Calculated properties

Task: estimate the r2SCAN+rVV10 result for O2PrRb [R-3m, #166].
Answer: shear modulus 43 GPa and Young's modulus 110 GPa

Task: estimate the r2SCAN+rVV10 result for C12H26Br2N2O2 [P-1, #2].
Answer: shear modulus 6.7 GPa, Young's modulus 17.2 GPa, Poisson ratio 0.28, density 1.71 g/cm³, hydrostatic bulk modulus 11.0 GPa and universal anisotropy index 2.1

Task: estimate the r2SCAN+rVV10 result for MnTi2Se6 [C2/m].
Answer: shear modulus 20.8 GPa, Young's modulus 51.9 GPa, Poisson ratio 0.25, density 5.27 g/cm³, hydrostatic bulk modulus 28.1 GPa and universal anisotropy index 3.1

Task: estimate the r2SCAN+rVV10 result for Sb3Sc2Y3 [P63/mcm, #193].
Answer: shear modulus 46.3 GPa, Young's modulus 115 GPa, Poisson ratio 0.24, density 5.92 g/cm³, hydrostatic bulk modulus 74.3 GPa and universal anisotropy index 0.25

Task: estimate the DFT (r2SCAN) result for Mg4Rh5W [P4/mmm, #123].
Answer: shear modulus 64.7 GPa, Young's modulus 169 GPa, Poisson ratio 0.31, density 9.00 g/cm³, hydrostatic bulk modulus 144 GPa and universal anisotropy index 1.2

Experimentally, Cl6OSr4 (P63mc) has a density of 3.44 g/cm³ (hexagonal, directly measured density).
Task: estimate the r2SCAN+rVV10 result for Cl6OSr4 [P63mc, #186].
Answer: shear modulus 16.9 GPa, Young's modulus 44.6 GPa, Poisson ratio 0.32, density 3.48 g/cm³, hydrostatic bulk modulus 41.4 GPa and universal anisotropy index 0.06

Q: What does r2SCAN+U give for CrO3Tb [Pnma, #62]?
A: The shear modulus is 106 GPa and the Young's modulus is 271 GPa.

Task: estimate the DFT (r2SCAN) result for CScY [F-43m, #216].
Answer: shear modulus 40 GPa and Young's modulus 102 GPa

Task: estimate the DFT (r2SCAN) result for Cu3Au-type InPt3.
Answer: shear modulus 68 GPa and Young's modulus 185 GPa

Task: estimate the DFT (r2SCAN) result for Mn9Fe4Ga11 [Cmmm].
Answer: shear modulus 49 GPa and Young's modulus 127 GPa

Experimentally, CoAl3.25 (alloy) has a density of 4.034 g/cm³ (X-ray).
Task: estimate the DFT (r2SCAN) result for Co4Al13 [C2/m].
Answer: shear modulus 71.1 GPa, Young's modulus 180 GPa, Poisson ratio 0.27, density 4.11 g/cm³, hydrostatic bulk modulus 129 GPa and universal anisotropy index 0.55

Q: What does DFT (r2SCAN) give for Ag2GeMnS4 [I-42m, #121]?
A: The shear modulus is 16.7 GPa, the Young's modulus is 45.9 GPa, the Poisson ratio is 0.38, the density is 4.43 g/cm³, the hydrostatic bulk modulus is 61.9 GPa and the universal anisotropy index is 0.73.